Simulation summary

Q: What does the bands' velocities (r2SCAN, with PBEsol's spin-orbit correction) give for Hf2NbC3 in Immm (spin-orbit: if heavy)?
A: The plasma energy in r2SCAN, with any correction for spin-orbit coupling is 5.35 eV.

Q: What does the bands' velocities (r2SCAN, with PBEsol's spin-orbit correction) give for FeB-type BHf in No. 62?
A: The plasma energy in r2SCAN, with any correction for spin-orbit coupling is 4.81 eV.

Q: What does the bands' velocities (r2SCAN, with PBEsol's spin-orbit correction) give for rhombohedral KSe₈Sn₄ in No. 166?
A: The plasma energy in r2SCAN, with any correction for spin-orbit coupling is 2.11 eV.

Q: What does the bands' velocities (r2SCAN, with PBEsol's spin-orbit correction) give for Mg2PtSi in P63/mmc?
A: The plasma energy in r2SCAN, with any correction for spin-orbit coupling is 4.34 eV.